DFT results

| Formula | Space group | Theory | Result |
|---|---|---|---|
| rhombohedral In<sub>3</sub>Ga<sub>2</sub>As<sub>5</sub> | R3m | N12 | volume of the unit cell (hexagonal axes) 776.1 Å³; number of atoms in the cell 30; volume per atom 25.87 Å³ |
| wurtzite GaAs | - | PW91 | cell volume 96.15 Å³; number of formula units Z 2 |
| cubic Ba<sub>2</sub>YbSeO<sub>6</sub> | Fm-3m | DFT-r2SCAN | unit-cell volume 566.0 Å³; number of formula units Z 4; volume per atom 14.15 Å³ |
| monoclinic BiSbTe<sub>3</sub> | Cm | DFT (LDA) | unit-cell volume (Z = 4) 636.1 Å³; volume per atom 31.80 Å³ |
| orthorhombic Ga<sub>2</sub>S<sub>3</sub> | Imm2 | PET-MAD-S 1.6 (machine-learned potential) | volume of the conventional unit cell (10 atoms) 218.8 Å³ |
| monoclinic Hf<sub>4</sub>VCrN<sub>4</sub> | Cm | DFT-PBEsol | cell volume (Z = 2) 242.1 Å³ |
| Cs4Au2PSb | Amm2 | TM | unit-cell volume 587.5 Å³; number of atoms in the cell 16 |
| tetragonal Cs<sub>7</sub>Ca<sub>2</sub>H<sub>11</sub> | I4/mmm | r²SCAN+rVV10 | cell volume (Z = 2) 1015 Å³; volume per atom 25.38 Å³ |